DFT results

Task: estimate the r2SCAN+rVV10 result for a cubic NaF(100)/rhombohedral BaSiF₆(112̄0) stack, fit 2.
Answer: work of separation 0.423 J/m², shortest distance across 2.22 Å and interface dipole -0.990 eV

Task: estimate the EAM (force field) result for MoAu5 (space group Cmmm) (remark: not the ground state).
Answer: shear modulus (Hill average) 27.00 GPa, Young's modulus (Hill average) 76.62 GPa, Poisson's ratio (Hill average) 0.419, longitudinal speed of sound in a polycrystal 3.326 km/s, transverse speed of sound in a polycrystal 1.244 km/s and elastic Debye temperature 163.0 K

Q: What does r2SCAN give for Ba₃Co(CN)₃ (space group No. 176)?
A: The net moment is 0.0 μB/atom.

Q: What does r2SCAN give for Cu₂SiSe₃ (space group No. 9)?
A: The electron mass (at 9° from c) is 0.11 m_e, the electron mass (along b) is 0.17 m_e and the electron mass (at 9° from the normal to the bc plane) is 0.17 m_e.

Q: What does r2SCAN+rVV10 give for LiTl₃S₂ (space group No. 12)?
A: The field gradient Vzz (Li) is -0.034 ×10²¹ V/m², the field gradient's asymmetry (Li) is 0.14, the quadrupole coupling size (Li) is 0.033 MHz and the highest NQR line (Li) is 0.017 MHz.

Task: estimate the r2SCAN shifted to the HSE06 gap result for BaH₆F₈ (space group No. 190).
Answer: onset of direct absorption at 1 per μm 10.34 eV, calculated onset above band gap 0.23 eV, onset of direct absorption at 10 per μm 10.96 eV, direct absorption at 589 nm 0.00 per μm and efficiency of an ideal solar cell 0.5 μm thick by direct absorption 0.0 %

Q: What does r2SCAN give for CsIrV₂O₈ (space group No. 147)?
A: The energy of formation is -2.0 eV/atom.

Q: What does r2SCAN give for ScNi₂P₂ (space group No. 164)?
A: The calculated band gap is 0.0 eV.

Q: What does PBEsol give for InAlGa₂P₄ (space group No. 38)?
A: The lowest optical phonon at the zone centre (negative if imaginary) is 60.87 cm⁻¹.

Q: What does HSE06 give for CaAu₂HfO₄ (space group No. 15)?
A: The calculated band gap is 3.3 eV.

Q: What does r2SCAN+rVV10 give for C16H14INO (space group P21)?
A: The field gradient Vzz (O) is 16.9 ×10²¹ V/m², the field gradient's asymmetry (O) is 0.94, the quadrupole coupling size (O) is 10.5 MHz, the highest NQR line (O) is 2.79 MHz, the field gradient Vzz (N) is -8.92 ×10²¹ V/m² and the field gradient's asymmetry (N) is 0.24.

Q: What does r2SCAN + spin-orbit coupling give for cattierite (cobalt disulphide)?
A: The orbital moments (spins along a, Co) is 0.027 μB.

Task: estimate the r2SCAN+rVV10 result for MgBe₄Se₅ (space group No. 36).
Answer: energy of formation -1.0 eV/atom

Q: What does r2SCAN give for Mn₂RuRh (space group No. 123)?
A: The reflectance (450 nm) is 50 %, the reflectance (550 nm) is 55 %, the reflectance (633 nm) is 61 % and the reflectance (650 nm) is 62 %.

Task: estimate the r2SCAN result for LaWFe₁₁ (space group No. 44).
Answer: nearest neighbours (Fe–Fe) 2.38 Å, nearest neighbours (W–Fe) 2.41 Å and nearest neighbours (La–Fe) 3.06 Å

Task: estimate the SevenNet-0 (machine-learned potential) result for TiMoTaO₆ (space group No. 163) (-1.5% [112̄0] uniaxial strain).
Answer: volume 12 Å³/atom

Q: What does r2SCAN+rVV10 give for PbNpO₂(TeO₃)₂ (space group No. 12)?
A: The electron mass (along b) is 1.5 m_e and the electron mass (at 4° from c) is 37 m_e.

Q: What does r2SCAN give for Cl on Te's site next to Cl on Te's site in zinc-blende CdTe (space group F-43m) (remark: the host may rearrange around Cl_Te–Cl_Te(0))?
A: The metastable transition level above valence band (+1/0) is 0.75 eV.

Task: estimate the r2SCAN+rVV10 with HSE06 band edges result for Pt(001) on YPO4(100) (zircon structure).
Answer: electron barrier 4.56 eV

Q: What does r2SCAN give for K₂RhH₂F₈ (space group No. 14)?
A: The electron mass (along a) is 12 m_e.

Q: What does r2SCAN give for Sr₂Co₂O₅ (space group No. 9)?
A: The bulk modulus is 105 GPa.

Q: What does DD-RSH-CAM give for Cs₂Cu₂Cl₂IBr (space group No. 38) (+4.5% [001] uniaxial strain)?
A: The calculated band gap is 5.2 eV.

Q: What does r2SCAN give for the (110) surface of SrIr (space group Cmcm) (ending in Sr over Ir)?
A: The outer atoms move out from slab middle (Sr) is -0.11 Å.

Q: What does r2SCAN+rVV10 give for AgMgCl4 (space group P21/c)?
A: The mean Bader basin volume (Ag) is 16.3 Å³, the mean Bader basin volume (Mg) is 5.5 Å³ and the mean Bader basin volume (Cl) is 28.7 Å³.